Computed values

Compound	Space group	Functional	Computed direct band gap [eV]
monoclinic La2YAu3O6	C2/m	BLYP	2.849